Sc₅Mg [P4/mmm] by r2SCAN → states at the Fermi level per eV per atom of its element (Sc 3d) 0.60
Pb₂SnGeS₅ [Cmc2₁] by r²SCAN+rVV10 → states at the Fermi level per eV per atom of its element (Pb 6s) 0.005, states at the Fermi level per eV per atom of its element (Pb 6p) 0.009, states at the Fermi level per eV per atom of its element (Sn 5s) 0.068, states at the Fermi level per eV per atom of its element (Sn 5p) 0.025, states at the Fermi level per eV per atom of its element (Ge 4s) 0.008, states at the Fermi level per eV per atom of its element (Ge 4p) 0.011
Dy₂Sb₅ [P2₁/m] by r²SCAN+rVV10 → states at the Fermi level per eV per atom of its element (Dy 5d) 0.15, states at the Fermi level per eV per atom of its element (Sb 5s) 0.026, states at the Fermi level per eV per atom of its element (Sb 5p) 0.20
MnPd4Au4 [I4/mmm] by r2SCAN → states at the Fermi level per eV per atom of its element (Mn 3d) 0.15, states at the Fermi level per eV per atom of its element (Pd 4d) 0.30, states at the Fermi level per eV per atom of its element (Au 5d) 0.089
Ca₂MgPt₃ [R3̄m] by r2SCAN → states at the Fermi level per eV per atom of its element (Ca 3d) 0.23, states at the Fermi level per eV per atom of its element (Pt 5d) 0.18
Ti₄AuSi₄ [C2/m] by r2SCAN → states at the Fermi level per eV per atom of its element (Ti 3d) 0.87, states at the Fermi level per eV per atom of its element (Au 5d) 0.12, states at the Fermi level per eV per atom of its element (Si 3p) 0.089
BaIn₂GaGe [Imm2] by r2SCAN → states at the Fermi level per eV per atom of its element (Ba 5d) 0.20, states at the Fermi level per eV per atom of its element (In 5s) 0.049, states at the Fermi level per eV per atom of its element (In 5p) 0.15, states at the Fermi level per eV per atom of its element (Ga 4s) 0.079, states at the Fermi level per eV per atom of its element (Ga 4p) 0.22, states at the Fermi level per eV per atom of its element (Ge 4s) 0.036
NbNiAu [P6̄m2] by r2SCAN → states at the Fermi level per eV per atom of its element (Nb 4d) 0.97, states at the Fermi level per eV per atom of its element (Ni 3d) 0.81, states at the Fermi level per eV per atom of its element (Au 5d) 0.13
Y₆MgRu₅ [Immm] by r2SCAN → states at the Fermi level per eV per atom of its element (Y 4d) 0.47, states at the Fermi level per eV per atom of its element (Ru 4d) 0.47
SrCu2In [R-3m] by r2SCAN → states at the Fermi level per eV per atom of its element (Sr 4d) 0.51, states at the Fermi level per eV per atom of its element (Cu 3d) 0.13, states at the Fermi level per eV per atom of its element (In 5s) 0.034, states at the Fermi level per eV per atom of its element (In 5p) 0.91
CeNiGa₂ [Cmmm] by r2SCAN → states at the Fermi level per eV per atom of its element (Ce 5d) 0.71, states at the Fermi level per eV per atom of its element (Ce 4f) 1.13, states at the Fermi level per eV per atom of its element (Ni 3d) 0.45, states at the Fermi level per eV per atom of its element (Ga 4s) 0.017, states at the Fermi level per eV per atom of its element (Ga 4p) 0.37
Mg₈Ir₂Sn [Immm] by r2SCAN → states at the Fermi level per eV per atom of its element (Ir 5d) 0.37, states at the Fermi level per eV per atom of its element (Sn 5s) 0.031, states at the Fermi level per eV per atom of its element (Sn 5p) 0.36
Zr₃RhIrIn₃ [P6̄] by r2SCAN → states at the Fermi level per eV per atom of its element (Zr 4d) 0.42, states at the Fermi level per eV per atom of its element (Rh 4d) 0.27, states at the Fermi level per eV per atom of its element (Ir 5d) 0.37, states at the Fermi level per eV per atom of its element (In 5s) 0.019, states at the Fermi level per eV per atom of its element (In 5p) 0.18
VW2Mo [P4/mmm] by r2SCAN → states at the Fermi level per eV per atom of its element (V 3d) 0.39, states at the Fermi level per eV per atom of its element (W 5d) 0.23, states at the Fermi level per eV per atom of its element (Mo 4d) 0.24
MgRh2Si [P4/mmm] by r2SCAN → states at the Fermi level per eV per atom of its element (Rh 4d) 0.48, states at the Fermi level per eV per atom of its element (Si 3p) 0.23
KPb₂ [P6₃/mmc] by r2SCAN → states at the Fermi level per eV per atom of its element (Pb 6s) 0.052, states at the Fermi level per eV per atom of its element (Pb 6p) 0.49
Mg₂Rh₂P [P4/mbm] by r2SCAN → states at the Fermi level per eV per atom of its element (Rh 4d) 0.51, states at the Fermi level per eV per atom of its element (P 3p) 0.45
cobalt triphosphide skutterudite by r2SCAN → states at the Fermi level per eV per atom of its element (Co 3d) 0.029, states at the Fermi level per eV per atom of its element (P 3p) 0.005
Ni₂IrGe [P4/mmm] by r2SCAN → states at the Fermi level per eV per atom of its element (Ni 3d) 0.47, states at the Fermi level per eV per atom of its element (Ir 5d) 0.51, states at the Fermi level per eV per atom of its element (Ge 4s) 0.062, states at the Fermi level per eV per atom of its element (Ge 4p) 0.067
PdSb [P21/m] by r2SCAN → states at the Fermi level per eV per atom of its element (Pd 4d) 0.28, states at the Fermi level per eV per atom of its element (Sb 5s) 0.083, states at the Fermi level per eV per atom of its element (Sb 5p) 0.50
Ti6NbIn [Pm-3] by r2SCAN → states at the Fermi level per eV per atom of its element (Ti 3d) 1.12, states at the Fermi level per eV per atom of its element (Nb 4d) 0.74, states at the Fermi level per eV per atom of its element (In 5s) 0.031, states at the Fermi level per eV per atom of its element (In 5p) 0.22
ScFe₃Ge₂ [P6₃/mmc] by r2SCAN → states at the Fermi level per eV per atom of its element (Sc 3d) 0.64, states at the Fermi level per eV per atom of its element (Fe 3d) 0.73, states at the Fermi level per eV per atom of its element (Ge 4s) 0.023, states at the Fermi level per eV per atom of its element (Ge 4p) 0.23
CaCuIn₆ [P4/mmm] by r2SCAN → states at the Fermi level per eV per atom of its element (Ca 3d) 0.23, states at the Fermi level per eV per atom of its element (Cu 3d) 0.058, states at the Fermi level per eV per atom of its element (In 5s) 0.081, states at the Fermi level per eV per atom of its element (In 5p) 0.25
TaV₄Mo₅ [P4/mmm] by r2SCAN → states at the Fermi level per eV per atom of its element (Ta 5d) 0.37, states at the Fermi level per eV per atom of its element (V 3d) 0.62, states at the Fermi level per eV per atom of its element (Mo 4d) 0.50